At the r2SCAN meta-GGA level, tetragonal Ti3Cu2Au in P4mm shows a distance to the convex hull of 80 meV per atom, a cohesive energy (E_coh) of 4.40 eV/atom, a density of states at the Fermi level of 0.73 per eV per atom, a bare Sommerfeld coefficient of 10.32 mJ/(mol K²), a density of 8.53 g/cm^3 and a heat of formation with spin-orbit effects included of -0.205 eV/atom.

At the r2SCAN meta-GGA level, orthorhombic YMg2Au in Cmcm shows a distance to the convex hull of 13 meV per atom, a cohesive energy (E_coh) of 3.29 eV/atom, a density of states at the Fermi level of 0.58 per eV per atom, a bare Sommerfeld coefficient of 5.44 mJ/(mol K²), a density of 6.10 g/cm^3 and a heat of formation with spin-orbit effects included of -0.569 eV/atom.

According to r2SCAN meta-GGA, cubic NbNiCuZn in F-43m has a distance to the convex hull of 44 meV per atom, a cohesive energy (E_coh) of 4.25 eV/atom, a density of states at the Fermi level of 0.35 per eV per atom, a bare Sommerfeld coefficient of 3.28 mJ/(mol K²) and a density of 8.81 g/cm^3.

According to r2SCAN meta-GGA, ScPdB4 in Pbam has a distance to the convex hull of 83 meV per atom, a cohesive energy (E_coh) of 5.93 eV/atom, a density of states at the Fermi level of 0.32 per eV per atom, a bare Sommerfeld coefficient of 4.50 mJ/(mol K²) and a density of 5.53 g/cm^3.

At the r2SCAN meta-GGA level, orthorhombic Mn2B shows a distance to the convex hull of 37 meV per atom, a cohesive energy (E_coh) of 4.49 eV/atom, a density of states at the Fermi level of 0.22 per eV per atom, a bare Sommerfeld coefficient of 1.56 mJ/(mol K²) and a density of 7.29 g/cm^3. Experimentally, it has a density of 7.19 g/cm³ (orthorhombic, FeCrB type, single crystal, X-ray diffraction). Experimentally, Mn2B (phase not stated) has a Sommerfeld coefficient of 13.761 mJ/(mol K²).

At the r2SCAN+rVV10 level, rhombohedral AgBi2TeS3 in R-3m shows a distance to the convex hull of 110 meV per atom, a cohesive energy (E_coh) of 3.09 eV/atom, a density of states at the Fermi level of 0.36 per eV per atom, a bare Sommerfeld coefficient of 5.88 mJ/(mol K²), a density of 6.53 g/cm^3 and a heat of formation with spin-orbit effects included of -0.148 eV/atom.

According to r2SCAN meta-GGA, orthorhombic CeAsSe in Pnma has a distance to the convex hull of 0.0 meV per atom, a cohesive energy (E_coh) of 4.84 eV/atom, a density of states at the Fermi level of 0.29 per eV per atom, a bare Sommerfeld coefficient of 2.07 mJ/(mol K²) and a density of 6.51 g/cm^3.

At the r2SCAN meta-GGA level, monoclinic Ag8Au4Ge in Pm shows a distance to the convex hull of 73 meV per atom, a cohesive energy (E_coh) of 3.11 eV/atom, a density of states at the Fermi level of 0.26 per eV per atom, a bare Sommerfeld coefficient of 8.1 mJ/(mol K²), a density of 12.47 g/cm^3 and a heat of formation with spin-orbit effects included of 0.014 eV/atom.

According to r2SCAN meta-GGA, Zr5AuSb3 in P63/mcm has a distance to the convex hull of 0.0 meV per atom, a cohesive energy (E_coh) of 5.22 eV/atom, a density of states at the Fermi level of 0.40 per eV per atom, a bare Sommerfeld coefficient of 8.46 mJ/(mol K²), a density of 8.72 g/cm^3 and a heat of formation with spin-orbit effects included of -0.837 eV/atom.

At the r2SCAN meta-GGA level, C15 MgZn2 in Fd-3m shows a distance to the convex hull of 10 meV per atom, a cohesive energy (E_coh) of 1.71 eV/atom, a density of states at the Fermi level of 0.18 per eV per atom, a bare Sommerfeld coefficient of 1.29 mJ/(mol K²) and a density of 5.34 g/cm^3. Experiment gives MgZn2 (η', distorted Ni2In (B8_2) type, P21/m) a density of 4.34 g/cm³ (density from lattice constants, precipitate in Al-Zn-Mg alloy, electron diffraction).

According to r2SCAN meta-GGA, tetragonal ordered LaPd2Sb1.5As0.5 in P-4m2 has a distance to the convex hull of 15 meV per atom, a cohesive energy (E_coh) of 4.44 eV/atom, a density of states at the Fermi level of 0.35 per eV per atom, a bare Sommerfeld coefficient of 4.10 mJ/(mol K²), a density of 8.55 g/cm^3 and a heat of formation with spin-orbit effects included of -0.963 eV/atom.

At the r2SCAN meta-GGA level, rhombohedral Hf4MoC3N2 in R-3m shows a distance to the convex hull of 51 meV per atom, a cohesive energy (E_coh) of 7.59 eV/atom, a density of states at the Fermi level of 0.22 per eV per atom, a bare Sommerfeld coefficient of 5.2 mJ/(mol K²), a density of 12.41 g/cm^3 and a heat of formation with spin-orbit effects included of -1.232 eV/atom.

According to r2SCAN meta-GGA, tetragonal SrPd2PtAs in P4/nmm has a distance to the convex hull of 0.0 meV per atom, a cohesive energy (E_coh) of 4.49 eV/atom, a density of states at the Fermi level of 0.49 per eV per atom, a bare Sommerfeld coefficient of 5.75 mJ/(mol K²), a density of 9.68 g/cm^3 and a heat of formation with spin-orbit effects included of -0.761 eV/atom.

At the r2SCAN meta-GGA level, orthorhombic Y2Sn5 in Pmmn shows a distance to the convex hull of 0.0 meV per atom, a cohesive energy (E_coh) of 4.06 eV/atom, a density of states at the Fermi level of 0.37 per eV per atom, a bare Sommerfeld coefficient of 6.16 mJ/(mol K²), a density of 6.89 g/cm^3 and a heat of formation with spin-orbit effects included of -0.549 eV/atom.

According to r2SCAN+rVV10, monoclinic Rb2Pu2SnSe6 in C2/m has a distance to the convex hull of 59 meV per atom, a cohesive energy (E_coh) of 4.01 eV/atom, a density of states at the Fermi level of 0.05 per eV per atom, a bare Sommerfeld coefficient of 1.3 mJ/(mol K²), a density of 5.71 g/cm^3 and a heat of formation with spin-orbit effects included of -1.384 eV/atom.

According to r2SCAN+rVV10, tetragonal Sr2PtSbN in P4/mmm has a distance to the convex hull of 92 meV per atom, a cohesive energy (E_coh) of 4.43 eV/atom, a density of states at the Fermi level of 0.26 per eV per atom, a bare Sommerfeld coefficient of 3.10 mJ/(mol K²), a density of 6.94 g/cm^3 and a heat of formation with spin-orbit effects included of -0.908 eV/atom.

At the r2SCAN meta-GGA level, tetragonal CaNiSi in P4/nmm shows a distance to the convex hull of 15 meV per atom, a cohesive energy (E_coh) of 4.38 eV/atom, a density of states at the Fermi level of 0.64 per eV per atom, a bare Sommerfeld coefficient of 4.53 mJ/(mol K²) and a density of 3.82 g/cm^3.

At the r2SCAN meta-GGA level, tetragonal YHf2Rh3 in P4/mmm shows a distance to the convex hull of 10 meV per atom, a cohesive energy (E_coh) of 6.44 eV/atom, a density of states at the Fermi level of 0.75 per eV per atom, a bare Sommerfeld coefficient of 10.62 mJ/(mol K²), a density of 11.41 g/cm^3 and a heat of formation with spin-orbit effects included of -0.916 eV/atom.

According to r2SCAN meta-GGA, monoclinic Zr6CO2N3 in C2/m has a distance to the convex hull of 72 meV per atom, a cohesive energy (E_coh) of 7.21 eV/atom, a density of states at the Fermi level of 0.36 per eV per atom, a bare Sommerfeld coefficient of 10.2 mJ/(mol K²) and a density of 7.14 g/cm^3.

At the r2SCAN meta-GGA level, hexagonal Sc3P2Te in P6_3/mmc shows a distance to the convex hull of 0.0 meV per atom, a cohesive energy (E_coh) of 5.18 eV/atom, a density of states at the Fermi level of 0.27 per eV per atom, a bare Sommerfeld coefficient of 3.84 mJ/(mol K²), a density of 4.33 g/cm^3 and a heat of formation with spin-orbit effects included of -1.654 eV/atom.

According to r2SCAN meta-GGA, tetragonal NiRuSn4 in I4/mcm has a distance to the convex hull of 91 meV per atom, a cohesive energy (E_coh) of 4.07 eV/atom, a density of states at the Fermi level of 0.41 per eV per atom, a bare Sommerfeld coefficient of 5.82 mJ/(mol K²), a density of 9.03 g/cm^3 and a heat of formation with spin-orbit effects included of -0.067 eV/atom.

According to r2SCAN meta-GGA, SrLa2In6 in P6/mmm has a distance to the convex hull of 48 meV per atom, a cohesive energy (E_coh) of 3.28 eV/atom, a density of states at the Fermi level of 0.53 per eV per atom, a bare Sommerfeld coefficient of 11.25 mJ/(mol K²) and a density of 6.75 g/cm^3.

At the r2SCAN meta-GGA level, trigonal BaCdIO6 in P312 shows a distance to the convex hull of 96 meV per atom, a cohesive energy (E_coh) of 3.57 eV/atom, a density of states at the Fermi level of 0.63 per eV per atom, a bare Sommerfeld coefficient of 13.41 mJ/(mol K²), a density of 5.27 g/cm^3 and a heat of formation with spin-orbit effects included of -1.177 eV/atom.

At the r2SCAN meta-GGA level, tetragonal La3Cu4Sb4O2 in I4/mmm shows a distance to the convex hull of 36 meV per atom, a cohesive energy (E_coh) of 4.69 eV/atom, a density of states at the Fermi level of 0.24 per eV per atom, a bare Sommerfeld coefficient of 7.3 mJ/(mol K²), a density of 7.27 g/cm^3 and a heat of formation with spin-orbit effects included of -1.364 eV/atom.

According to r2SCAN+rVV10, monoclinic Ba2In2As2P in C2/m has a distance to the convex hull of 70 meV per atom, a cohesive energy (E_coh) of 3.67 eV/atom, a density of states at the Fermi level of 0.34 per eV per atom, a bare Sommerfeld coefficient of 5.60 mJ/(mol K²) and a density of 5.31 g/cm^3.

At the r2SCAN meta-GGA level, Dy2Fe17N3 in R-3m shows a distance to the convex hull of 114 meV per atom, a density of states at the Fermi level of 0.42 per eV per atom, a bare Sommerfeld coefficient of 21.6 mJ/(mol K²), a density of 8.00 g/cm^3 and a total mag. moment w/o 4f contribution of 44.29 μB per formula unit.

According to r2SCAN meta-GGA, tetragonal YPd4In3 in P4/mmm has a distance to the convex hull of 33 meV per atom, a cohesive energy (E_coh) of 4.17 eV/atom, a density of states at the Fermi level of 0.41 per eV per atom, a bare Sommerfeld coefficient of 7.76 mJ/(mol K²) and a density of 9.70 g/cm^3.

According to r2SCAN meta-GGA, FeCoIr in I4mm has a distance to the convex hull of 39 meV per atom, a cohesive energy (E_coh) of 5.62 eV/atom, a density of states at the Fermi level of 0.52 per eV per atom, a bare Sommerfeld coefficient of 3.66 mJ/(mol K²), a density of 13.46 g/cm^3 and a heat of formation with spin-orbit effects included of -0.112 eV/atom.

According to r2SCAN meta-GGA, tetragonal GdCo9Si4 in I4/mcm has a distance to the convex hull of 5 meV per atom, a cohesive energy (E_coh) of 5.05 eV/atom, a density of states at the Fermi level of 0.36 per eV per atom, a bare Sommerfeld coefficient of 11.8 mJ/(mol K²) and a density of 7.85 g/cm^3.

According to r2SCAN meta-GGA, tetragonal Ti5Zn4Ga in P4/mmm has a distance to the convex hull of 20 meV per atom, a cohesive energy (E_coh) of 3.53 eV/atom, a density of states at the Fermi level of 0.46 per eV per atom, a bare Sommerfeld coefficient of 10.8 mJ/(mol K²) and a density of 6.15 g/cm^3.

According to r2SCAN meta-GGA, Ag3Cu4F12 in I4/mmm has a distance to the convex hull of 20 meV per atom, a cohesive energy (E_coh) of 3.44 eV/atom, a density of states at the Fermi level of 0.16 per eV per atom, a bare Sommerfeld coefficient of 7.2 mJ/(mol K²) and a density of 5.72 g/cm^3.

At the r2SCAN meta-GGA level, rhombohedral Y2ZrFe9 in R-3m shows a distance to the convex hull of 77 meV per atom, a cohesive energy (E_coh) of 4.65 eV/atom, a density of states at the Fermi level of 0.61 per eV per atom, a bare Sommerfeld coefficient of 17.4 mJ/(mol K²) and a density of 7.00 g/cm^3.